Simulation summary

With GGA-PBEsol, we obtain for Ga2 In2 N7 Sc3 (No. 107) a conventional cell volume (28 atoms) of 313.8 Å³.

With HSEsol, we obtain for Ge2 O6 Ti1 (No. 136) a volume of the unit cell (Z = 2) of 169.9 Å³ and a volume per atom of 9.440 Å³.

Calculations on Br12 Ra1 Sn5 (No. 12) with r²SCAN+rVV10 yield a volume of the conventional unit cell (Z = 2) of 1268 Å³ and a volume per atom of 35.22 Å³.

With r²SCAN, we obtain for Cd1 S3 Zn2 (No. 44) a unit cell volume of 255.9 Å³, a number of atoms in the cell of 12 and a volume per atom of 21.32 Å³.

With r²SCAN+D3(BJ)-ATM, we obtain for Al3BP3As (Pmm2) a conventional cell volume of 147.6 Å³ and a number of atoms in the cell of 8.

With GGA-PBEsol, we obtain for LaIrGe2Si (I4mm) a cell volume (10 atoms) of 189.4 Å³ and a volume per atom of 18.94 Å³.

With GGA-PBEsol, we obtain for V4GaGeC2 (P-6m2) a unit-cell volume (Z = 1) of 92.40 Å³.

With LDA, we obtain for Ge1 S4 Sc2 (No. 119) a unit cell volume of 269.9 Å³, a number of formula units Z of 2 and a volume per atom of 19.28 Å³.